| crystal | symmetry | theory | remark | net magnetic moment μ [μB per atom] |
|---|---|---|---|---|
| monoclinic BaCdPuO5 | C2/c | DFT (r2SCAN) | - | 0.00 |
| tetragonal YScSi | I4/mmm | DFT (r2SCAN) | - | 0.28 |
| trigonal YAgTa2Te6 | P3 | r2SCAN+rVV10 | the magnetic order is undecided | 0.00 |
| triclinic In(CH2N2)(CH3PO3N2)(CH5PO3N2)2(OH)·2H2O | P1 | HSE06+D3 | - | 0.00 |
| Fr6AlSb3 | P21/m | r2SCAN+rVV10 | - | 0.00 |
| CsLiMgH4 | P63 | DFT (r2SCAN) | - | 0.00 |
| La3Hf2N6 | I4/mmm | DFT (r2SCAN) | - | 0.09 |
| MgAs2 | I4122 | DFT (r2SCAN) | - | 0.00 |